Computed values

* Al₃CaFe₂ [P4/mmm, #123]: MACE-MPA-0 (machine-learned potential) lowest optical phonon frequency at Γ (imaginary shown as negative) 123.0 cm⁻¹